DFT results

compound	space group	system	expt.	method	remark	result
V$_4$Ge$_2$C	Pbam	-	-	r²SCAN	-	interband ε2 (0.5 eV) 55; interband ε2 (0.75 eV) 41; interband ε2 (1 eV) 34; interband ε2 (1.25 eV) 29; interband ε2 (1.5 eV) 26; interband ε2 (2 eV) 26
Pnma ThSe2(101) on Pnma CaH2(001)	-	-	-	r2SCAN+rVV10	-	work of separation 0.55 J/m²; shortest distance across 2.16 Å; interface dipole 0.85 eV
CaAl2P2	P63/mmc	-	-	HSE06	-	electronic permittivity 8.79; refractive index 2.97; birefringence 0.065; reflectance below the gap 0.246; electronic polarisability 18.4 Å³ per formula unit
MgAgSn	F-43m	-	-	r²SCAN	-	bulk modulus 64 GPa
Cu$_2$UO$_2$(AsO$_4$)$_2$	C2/m	-	-	r²SCAN	-	electron density of states mass 9.7 m_e; effective density of conduction states at 300 K 7.6e+20 per cm³; distance to the next conduction band of its spin 0.00 eV; hole mass 5.2 m_e; hole density of states mass 5.6 m_e; effective density of valence states at 300 K 3.3e+20 per cm³
CoCuIn	I4mm	at a pressure of 8 GPa	-	LDA	-	computed band gap 0.0 eV
BaMnO(BO$_3$)	Pnma	-	-	r2SCAN+U	-	bulk modulus 93 GPa
RbOsF$_6$	R-3m	-	-	HSE06	-	lowest optical phonon at the zone centre (negative if imaginary) -32.99 cm⁻¹
B5H9	I4mm	-	-	r2SCAN+rVV10 shifted to the HSE06 gap	-	refractive index at 589 nm (across c) 1.68; refractive index at 589 nm (along c) 1.63
Zn$_2$HgTe$_3$	P1	uniaxial strain ε = +1.2% along [001]	-	SevenNet-l3i5+D3(BJ) (machine-learned potential)	-	energy relative to the unstrained cell 0.488 meV/atom; uniaxial stress, positive in tension 0.482 GPa
Cr$_3$Se$_4$	P-1	ε$_{biax}$ = +3% in the (001) plane	-	PET-OMat-S (machine-learned potential)	doubtful	energy relative to the unstrained cell 11.45 meV/atom; mean in-plane stress, positive in tension 2.982 GPa
BaCaSn$_3$	P4$_2$/mmc	-	-	r²SCAN	-	field gradient Vzz (Ba) 5.22 ×10²¹ V/m²; field gradient's asymmetry (Ba) 0.00; quadrupole coupling size (Ba) 29.8 MHz; highest NQR line (Ba) 14.9 MHz; field gradient Vzz (Ca) 2.05 ×10²¹ V/m²; field gradient's asymmetry (Ca) 0.08
Ca2MgPt2Ge3	Cm	-	-	r²SCAN	-	absorption of a small sphere in water (400 to 700 nm) 18 μm²/μm³; absorption of a small sphere in water (700 to 1350 nm) 6.8 μm²/μm³
gamma-WO$_3$	-	-	static permittivity 300	r²SCAN	-	static dielectric constant 70
La$_3$Rh$_7$Cu$_2$	R-3m	-	-	r²SCAN	-	elastic constant (C11) 227 GPa; elastic constant (C12) 133 GPa; elastic constant (C13) 100 GPa; elastic constant (C33) 236 GPa; elastic constant (C44) 35.0 GPa; elastic constant (C14) 16.0 GPa
Sr2RhAu3Ga4	P-4m2	-	-	r²SCAN	-	states at the Fermi level per eV per atom of its element (Sr 4d) 0.45; states at the Fermi level per eV per atom of its element (Rh 4d) 1.12; states at the Fermi level per eV per atom of its element (Au 5d) 0.13; states at the Fermi level per eV per atom of its element (Ga 4s) 0.052; states at the Fermi level per eV per atom of its element (Ga 4p) 0.50
Sr2AgAuO4	C2/m	at 600 K	-	r²SCAN	-	median free path (heat carriers) 10 nm; median speed (heat carriers) 2.0 km/s; median lifetime (heat carriers) 5.8 ps
C$_6$H$_8$O$_4$	P-1	-	-	HSE06	-	computed least direct gap 4.64 eV; computed band gap with spin-orbit coupling 4.64 eV
Lu$_3$Ir$_4$Si$_4$	Immm	-	-	LDA	-	bulk modulus 198 GPa
Al3V8(BO3)11	R32	temperature: 300	-	r²SCAN	-	share of the heat-carrying phonons' scattering that is by four-phonon collisions at 300 K by the Boltzmann equation in r2SCAN 4.0 %; free path beyond which half of the heat is carried at 300 K by the Boltzmann equation in r2SCAN 39.6 nm
Fe2AuO	Ima2	-	-	r²SCAN	-	states at Fermi level with spin-orbit coupling 0.33 per eV per atom
Cr$_2$Fe	Fmmm	-	-	r²SCAN	elastically unstable	elastic constant (C11) 259 GPa; elastic constant (C12) 34.9 GPa; elastic constant (C13) 58.2 GPa; elastic constant (C22) 198 GPa; elastic constant (C23) -13.1 GPa; elastic constant (C33) 214 GPa
TlNpNbO$_6$	P-31c	-	-	HSE06	-	computed least direct gap 2.88 eV
ZrTaRu$_2$	P4/mmm	-	-	SevenNet-0 (machine-learned potential)	-	elastic constant C44 19.41 GPa; Poisson's ratio (Hill average) 0.443; longitudinal speed of sound in a polycrystal 4.115 km/s; transverse speed of sound in a polycrystal 1.316 km/s; elastic Debye temperature 173.7 K